crystal, symmetry, method, remark, result
MnPtNi₂, I-4m2, SevenNet-0 (machine-learned potential), not the ground state, shear modulus (Hill average) 34.43 GPa; Young's modulus (Hill average) 94.81 GPa; elastic constant C11 156.8 GPa; elastic constant C12 103.5 GPa; elastic constant C13 117.6 GPa; elastic constant C33 170.5 GPa
FeAu₉Cu₂, P4/mmm, PET-OMat-S (machine-learned potential), -, shear modulus (Hill average) 20.52 GPa; Young's modulus (Hill average) 58.64 GPa; elastic constant C11 153.5 GPa; elastic constant C12 128.9 GPa; elastic constant C13 128.7 GPa; elastic constant C33 153.7 GPa
RuMn₂Al₃, P4/mmm, SevenNet-l3i5 (machine-learned potential), -, shear modulus (Hill average) 65.12 GPa; Young's modulus (Hill average) 168.0 GPa; elastic constant C11 185.8 GPa; elastic constant C12 115.0 GPa; elastic constant C13 103.4 GPa; elastic constant C33 186.2 GPa
CdZn4STe4, Imm2, MACE-MPA-0 (machine-learned potential), -, shear modulus (Hill average) 20.35 GPa; Young's modulus (Hill average) 53.29 GPa; Poisson's ratio (Hill average) 0.309; longitudinal speed of sound in a polycrystal 3.743 km/s; transverse speed of sound in a polycrystal 1.968 km/s; elastic Debye temperature 213.4 K
ordered In₀.₇₅Al₀.₂₅As₀.₅Sb₀.₅, P3m1, MACE-MPA-0+D3(BJ) (machine-learned potential), -, shear modulus (Hill average) 17.91 GPa; Young's modulus (Hill average) 47.94 GPa; elastic constant C11 71.33 GPa; elastic constant C12 40.50 GPa; elastic constant C13 30.64 GPa; elastic constant C33 101.3 GPa
Sm₃InO, Pm-3m, MACE-MPA-0 (machine-learned potential), -, shear modulus (Hill average) 45.01 GPa; Young's modulus (Hill average) 113.3 GPa; elastic constant C11 137.6 GPa; elastic constant C12 48.29 GPa; elastic constant C44 45.26 GPa; Poisson's ratio (Hill average) 0.258